r2SCAN predicts that CoRh₂Ga₈ (C2/m) has a distance to the convex hull of 75 meV atom⁻¹, an energy of cohesion of 3.80 eV/atom, a total DOS at the Fermi energy of 0.35 per eV per atom, a band value of the electronic specific heat coefficient of 9.1 mJ/(mol K²) and a density of 8.25 g/cm3.

r2SCAN gives NbAl₃ (P4/mmm) an entropy at 298.15 K of 104.16 J/(mol K).

r2SCAN gives amorphous cobalt-iron-boron alloy (45 at.% Co, 29 at.% Fe and 26 at.% B) (remark: a learned potential made the glass) a phonon contribution to the entropy at 300 K of 2.84 k_B per atom and a vibrational zero-point energy of 52.4 meV atom⁻¹.

r2SCAN predicts that MgTiCu₄Ga₂ (P4/mmm) has a distance to the convex hull of 60 meV atom⁻¹, an energy of cohesion of 3.66 eV/atom, a total DOS at the Fermi energy of 0.28 per eV per atom, a band value of the electronic specific heat coefficient of 5.20 mJ/(mol K²) and a density of 7.17 g/cm3.

PBEsol predicts that stannite Cu₂HgSiTe₄ (I4̄2m) has a frequency of the lowest Γ-point optical mode (negative values denote imaginary frequencies) of 35.01 cm-1, a direction-averaged CLTE at 300 K of 7.925 ppm/°C, a Grüneisen parameter at 300 K of 0.924, a C_p(300 K) of 191.44 J/(mol K) and an entropy at 298.15 K of 333.52 J/(mol K).

PBEsol+DMFT gives ZrRuFeSn (P4̄3m) a coefficient of the T-linear term in the electronic heat capacity of 2.200 mJ/(mol K²).

r2SCAN predicts that Sc5Fe2Au (I4/mcm) has a distance to the convex hull of 89 meV atom⁻¹, an energy of cohesion of 4.35 eV/atom, a total DOS at the Fermi energy of 0.69 per eV per atom, a band value of the electronic specific heat coefficient of 12.96 mJ/(mol K²), a density of 5.58 g/cm3 and a formation energy E_f calculated with spin–orbit coupling (SOC) of -0.257 eV/atom.

r2SCAN predicts that CrB-type NbB has a specific heat (300 K) of 0.359 J/(g K) and an electronic specific heat C_el of 0.4 J/(mol K).